Computed values

* 8H-SiC in P63mc: GGA-PBEsol unit cell volume (16 atoms) 165.4 Å³, volume per atom 10.34 Å³
* calcium manganese titanium oxide (Ca8Mn5Ti3O23) in #25: r2SCAN+U unit-cell volume 440.7 Å³, number of atoms in the cell 39, volume per atom 11.30 Å³
* NbSn4S8Se2 in #156: r2SCAN+rVV10 unit cell volume (Z = 1) 343.6 Å³, volume per atom 22.91 Å³
* theta-Al2Cu in #140: PET-OMat-S (machine-learned potential) volume of the conventional unit cell 178.5 Å³, number of atoms in the cell 12
* molybdenum platinum zinc nitride (Mo6PtZn3N2) in #155: r2SCAN meta-GGA unit cell volume (hexagonal axes, Z = 6) 939.6 Å³
* hafnium zirconium carbide (HfZr2C2) in #12: GGA-PBEsol (remark: doubtful: it relaxed to a cell whose proportions differ from the given one's by over 8%) conventional cell volume 150.4 Å³, number of formula units Z 2
* lanthanum molybdenum oxide (La6MoO12) in #148: PET-OMAD-S (machine-learned potential) volume of the conventional unit cell (hexagonal axes, 57 atoms) 923.7 Å³, volume per atom 16.20 Å³
* V3O5F3 in #9: r2SCAN+U cell volume (44 atoms) 499.4 Å³
* Cd3O2S in #9: r2SCAN meta-GGA cell volume V 451.0 Å³, number of atoms in the cell 24
* V2CSb in P63/mmc: GGA-PBEsol cell volume V (8 atoms) 105.6 Å³
* Na2Mn2O(AsO4)2 in #8: r2SCAN+U volume of the unit cell 448.2 Å³, number of atoms in the cell 30, volume per atom 14.94 Å³
* yttrium bismuth telluride (Y6Bi5Te7) in #25: r2SCAN+rVV10 unit cell volume 529.0 Å³, number of atoms in the cell 18
* copper sulfide (CuS) in #216: HSE06 hybrid DFT (remark: doubtful: it relaxed to a cell whose proportions differ from the given one's by over 8%) volume of the conventional unit cell 139.3 Å³, number of atoms in the cell 8
* zinc beryllium selenide (ZnBe3Se4) in #186: r2SCAN meta-GGA unit cell volume 296.3 Å³, number of formula units Z 2, volume per atom 18.52 Å³
* calcium cadmium copper oxide (Ca4CdCuO6) in #12: WC (remark: doubtful) conventional cell volume 315.5 Å³, number of atoms in the cell 24, volume per atom 13.15 Å³
* silver mercury tin selenide (Ag4Hg3Sn2Se9) in #1: r2SCAN meta-GGA cell volume V 502.0 Å³, number of formula units Z 1
* molybdenum platinum silicide (MoPt3Si5) in #156: PET-OMat-S (machine-learned potential) cell volume V (Z = 1) 149.4 Å³
* intermetallic Y3Ru2Tl in #123: r2SCAN meta-GGA volume of the conventional unit cell 132.9 Å³, number of formula units Z 1
* BeHgPb2As4 in I-42m: HSEsol unit-cell volume 408.0 Å³, number of formula units Z 2
* HfZrN2IBr in #6: HSEsol volume of the conventional unit cell 562.3 Å³, number of atoms in the cell 24, volume per atom 23.43 Å³
* Ta3Te4Se2 in #156: r2SCAN+rVV10 unit cell volume (9 atoms) 238.8 Å³
* CsRbBa2Hf2Ta2O12 in Pmma: r2SCAN meta-GGA cell volume 611.2 Å³, number of formula units Z 2
* intermetallic Pd5Cu in #123: MACE-MPA-0 (machine-learned potential) unit cell volume 89.82 Å³, number of atoms in the cell 6
* ZrWC in P3m1: PET-MAD-S 1.6 (machine-learned potential) cell volume V (Z = 1) 42.83 Å³, volume per atom 14.28 Å³